We ran HSE on Al3 Ga2 P1 Sb4 (C2) and found that its conventional cell volume is 544.7 Å³ and its number of formula units Z is 2. We ran SevenNet-0 (machine-learned potential) on Cd5ZnS4Se2 (Pmm2) and found that its conventional cell volume (12 atoms) is 315.6 Å³ and its volume per atom is 26.30 Å³. When Hf2 S6 Ti1 (C2/m) is calculated with PBE+D3(BJ), the conventional cell volume (18 atoms) is 367.9 Å³ and the volume per atom is 20.44 Å³. When SnCP2H5I3 (Amm2) is calculated with r²SCAN, the conventional cell volume (24 atoms) is 627.6 Å³. We ran r²SCAN on Ga2Ge7 (P-3m1) and found that its conventional cell volume is 412.0 Å³ and its number of atoms in the cell is 18. We ran MACE-MPA-0 (machine-learned potential) on Ca1 Cd2 O4 Zn1 (P-42m) and found that its conventional cell volume (Z = 1) is 127.7 Å³. When SnCd4SeTe4 (R3m) is calculated with rev-vdW-DF2, the conventional cell volume (hexagonal axes) is 834.8 Å³, the number of formula units Z is 3 and the volume per atom is 27.83 Å³. We ran GGA-PBEsol on As1 B2 N1 (P3m1) and found that its conventional cell volume (4 atoms) is 38.71 Å³ and its volume per atom is 9.678 Å³. When YbIn3 (Pm-3m) is calculated with HSE06+D3, the conventional cell volume is 93.72 Å³, the number of atoms in the cell is 4 and the volume per atom is 23.43 Å³. When Sb4 Zr5 (P63/mcm) is calculated with r²SCAN, the conventional cell volume is 400.5 Å³ and the number of atoms in the cell is 18. When CaLa2SnC (P4/mmm) is calculated with r²SCAN, the conventional cell volume is 137.0 Å³ and the number of formula units Z is 1. When Ba2MgMnO6 (Fm-3m) is calculated with CHGNet 0.3.0 (machine-learned potential), the conventional cell volume is 540.0 Å³ and the number of formula units Z is 4. We ran PBE+rVV10L on D022 TaAl3 and found that its conventional cell volume is 126.9 Å³ and its number of atoms in the cell is 8. We ran PET-OMat-S (machine-learned potential) on Ga1 O8 Sc1 Ta2 (Imm2) and found that its conventional cell volume (24 atoms) is 281.0 Å³. We ran SevenNet-0 (machine-learned potential) on ordered Ga0.5In1.5O3 (R3) and found that its conventional cell volume (hexagonal axes) is 372.4 Å³ and its number of atoms in the cell is 30. We ran HISS on L12 Ti3Al (Pm-3m) and found that its conventional cell volume is 65.62 Å³, its number of atoms in the cell is 4 and its volume per atom is 16.41 Å³. We ran PET-MAD-S 1.6 (machine-learned potential) on Br6 Na1 Rb2 Rh1 (P-3m1) and found that its conventional cell volume is 327.5 Å³ and its number of atoms in the cell is 10. We ran GGA-PBEsol on HfTiC (R3m) and found that its conventional cell volume (hexagonal axes) is 129.3 Å³ and its number of atoms in the cell is 9. When LaGaTeO6 (P312) is calculated with r²SCAN, the conventional cell volume (Z = 1) is 120.5 Å³. When hcp Y (P63/mmc) is calculated with r²SCAN, the conventional cell volume (2 atoms) is 66.99 Å³. When cubic MoC (Fm-3m) is calculated with PET-MAD-S 1.6 (machine-learned potential), the conventional cell volume (8 atoms) is 83.40 Å³. When CsB5O8 (Pnma) is calculated with HSE, the conventional cell volume (Z = 4) is 660.2 Å³ and the volume per atom is 11.79 Å³. When beta-MnO2 (P42/mnm) is calculated with GGA-PBEsol, the conventional cell volume (Z = 2) is 54.06 Å³ and the volume per atom is 9.010 Å³. We ran GGA-PBEsol on PdPt3Ni4Si8 (Pm) and found that its conventional cell volume (16 atoms) is 214.1 Å³.